Simulation summary

Ag2GaAl in Pmm2 by r2SCAN meta-GGA -> perceptual lightness L* 88, CIE a* 2, b* -1, metric chroma C*_ab 2
Y₄CON₂ in I4/mmm by r2SCAN meta-GGA -> perceptual lightness L* 58, CIE a* 0.00, b* 0.00, metric chroma C*_ab 1
La₃Ag₂Ga₃ in Cmcm by r2SCAN meta-GGA -> perceptual lightness L* 79, CIE a* -2, b* 4, metric chroma C*_ab 5
TmPdZn in Pnma by r2SCAN meta-GGA -> perceptual lightness L* 80, CIE a* 2, b* 6, metric chroma C*_ab 7
NiAu₅Zn₆ in Immm by r2SCAN meta-GGA -> perceptual lightness L* 82, CIE a* 7, b* 0.00, metric chroma C*_ab 7
Nb₅AlP₂ in I4/mcm by r2SCAN meta-GGA -> perceptual lightness L* 79, CIE a* 0.00, b* 5, metric chroma C*_ab 5
Pd₇AuTe₂ in I4/mmm by r2SCAN meta-GGA -> perceptual lightness L* 82, CIE a* -2, b* 5, metric chroma C*_ab 5
CeRu₂Ge₂ in I4/mmm by r2SCAN meta-GGA -> perceptual lightness L* 76, CIE a* -1, b* 5, metric chroma C*_ab 5
ordered PtCd₀.₅Zn₀.₅ in P4/mmm by r2SCAN meta-GGA -> perceptual lightness L* 81, CIE a* 0.00, b* 7, metric chroma C*_ab 7
Zr₂AgAl₂ in P4/mbm by r2SCAN meta-GGA -> perceptual lightness L* 78, CIE a* -1, b* 2, metric chroma C*_ab 2
Sr3Ni2Ga3 in C2/m by r2SCAN meta-GGA -> perceptual lightness L* 79, CIE a* -2, b* 4, metric chroma C*_ab 5
Ba2MgAu3As4 in P-4m2 by r2SCAN meta-GGA -> perceptual lightness L* 68, CIE a* -1, b* -1, metric chroma C*_ab 1